Simulation summary

tetragonal CuAlGeTe$_{4}$ in I-4
functional: r²SCAN+rVV10
c$_{V}$(298 K): 0.246 J/g·K

tetragonal BaMg$_{2}$Sb$_{2}$ in I4/mmm
functional: r²SCAN+rVV10
c$_{V}$(298 K): 0.276 J/g·K

monoclinic Cu$_{2}$CoSiO$_{5}$ in C2/m
functional: r²SCAN+U
c$_{V}$(298 K): 0.556 J/g·K

tetragonal MgPtTeO$_{6}$ in P4$_{2}$nm
functional: r²SCAN
c$_{V}$(298 K): 0.358 J/g·K

triclinic CsOsH$_{2}$Br$_{8}$ in P-1
functional: r²SCAN+rVV10
c$_{V}$(298 K): 0.274 J/g·K

monoclinic calcium closo-dodecaborate in C2/c
functional: r²SCAN
c$_{V}$(298 K): 1.21 J/g·K

orthorhombic LaAuO$_{2}$ in Immm
functional: r²SCAN
c$_{V}$(298 K): 0.231 J/g·K

tetragonal Mg$_{14}$NiMnO$_{16}$ in P4/mmm
functional: r²SCAN+U
c$_{V}$(298 K): 0.841 J/g·K

ZnMnSeS in R3m
functional: r²SCAN
c$_{V}$(298 K): 0.401 J/g·K

tetragonal BeZnGe$_{2}$As$_{4}$ in I-4
functional: r²SCAN
c$_{V}$(298 K): 0.344 J/g·K

FeSi-type OsSi in P213
functional: r²SCAN
c$_{V}$(298 K): 0.197 J/g·K

orthorhombic SrMnO(BO$_{3}$) in Pnma
functional: r²SCAN+U
c$_{V}$(298 K): 0.549 J/g·K

cubic Ba$_{2}$AgAs in Fm-3m
functional: r²SCAN+rVV10
c$_{V}$(298 K): 0.215 J/g·K

orthorhombic iron monouranate in Pca2$_{1}$
functional: r²SCAN+U
c$_{V}$(298 K): 0.341 J/g·K

half-Heusler HfCoBi in F-43m
functional: r²SCAN
c$_{V}$(298 K): 0.159 J/g·K

Mg3Nb2O8 in Cmce
functional: r²SCAN
c$_{V}$(298 K): 0.617 J/g·K